Computed values

Ce3Rh2Si2 (Pbcm, No. 57)
functional: r²SCAN
E_above_hull: 0.0 meV atom⁻¹
atomisation energy per atom: 5.50 eV atom⁻¹
N(E_F): 1.03 per eV per atom
unrenormalized Sommerfeld coefficient γ_0: 16.94 mJ/(mol K²)
ρ: 7.64 g cm⁻³

Hf2MnCoIr2Al2 (P-4m2, No. 115)
functional: r²SCAN
E_above_hull: 34 meV atom⁻¹
atomisation energy per atom: 6.06 eV atom⁻¹
N(E_F): 0.29 per eV per atom
unrenormalized Sommerfeld coefficient γ_0: 5.36 mJ/(mol K²)
ρ: 12.32 g cm⁻³
formation enthalpy with spin-orbit coupling: -0.798 eV atom⁻¹

PtNi3S6 (R32)
functional: PBEsol+DMFT
Sommerfeld coefficient γ: 15.74 mJ/(mol K²)

BaPd4Bi12 (Im-3, No. 204)
functional: r2SCAN+rVV10
E_above_hull: 6 meV atom⁻¹
atomisation energy per atom: 3.27 eV atom⁻¹
N(E_F): 0.57 per eV per atom
unrenormalized Sommerfeld coefficient γ_0: 22.8 mJ/(mol K²)
ρ: 10.45 g cm⁻³
formation enthalpy with spin-orbit coupling: -0.262 eV atom⁻¹